Computed values

When CaEuSi₄ (space group I4̄m2, no. 119) is calculated with r²SCAN, the highest magnetic moment on any atom is 6.72 μ_B, the μ_0M is 0.00 T, the absolute value of the spin polarization at E_F is 0.0 % and the energy of the lowest non-ferromagnetic order relative to the ferromagnetic state is -4 meV per magnetic atom. We ran r2SCAN+U on O₆PVZn₂ (space group R3, no. 146) (remark: the magnetic order is undecided) and found that its highest magnetic moment on any atom is 1.55 μ_B, its μ_0M is 0.26 T and its energy of the lowest non-ferromagnetic order relative to the ferromagnetic state is 0.0 meV per magnetic atom.